DFT results

Compound & Symmetry & Case & Functional & Remark & Result \\
\hline
NbFeLi$_{4}$Po$_{2}$O$_{12}$ & P1 & - & r²SCAN & - & iron electric field gradient (V$_{zz}$) 2.36 ×10²¹ V/m²; Fe-site field-gradient asymmetry parameter 0.38; niobium electric field gradient (V$_{zz}$) -2.38 ×10²¹ V/m²; Nb-site field-gradient asymmetry parameter 0.58; Nb quadrupolar coupling magnitude 18.4 MHz; frequency of the uppermost Nb NQR line 2.98 MHz \\
melt-quenched amorphous Fe-Nb-B (16 at.% Nb and 12 at.% B, balance Fe) & - & - & r²SCAN & a learned potential made the glass; this method failed its lab check & vibrational thermal conductivity κ$_{vib}$ (300 K) 0.81 W/m·K \\
leiteite (zinc metaarsenite) & - & - & r2SCAN+rVV10 & - & net spin moment 0.00 μB/atom \\
Sn$_{3}$Au$_{2}$Mn & P3m1 & - & r²SCAN & - & E$_{f}$ -0.12 eV/atom \\
Ga$_{2}$Pt$_{2}$Pd & R$\bar{3}$m & - & r²SCAN & - & bare Drude plasma energy 6.12 eV; smallest principal Drude plasma energy ħω_p 4.73 eV; energy of the lowest-lying plasmon 12.88 eV; −Re(ε)/Im(ε) at a wavelength of 633 nm 0.55; opaque-surface solar absorptance α$_{sol}$ 38 %; VLT (10 nm film) 35 % \\
Bi$_{2}$TmO$_{4}$Cl & P4/mmm & - & r2SCAN+SOC & - & intrinsic S at 900 K -633 μV K⁻¹ \\
ZnCd$_{2}$Se$_{2}$Te & I$\bar{4}$m2 & - & evGW0@r2SCAN & - & calculated smallest valence-to-conduction band gap at the same k-point 1.765 eV \\
ZrNb3Mn8 & Cm & (001) surface & r²SCAN & - & E$_{surf}$ 2.35 J/m^2 \\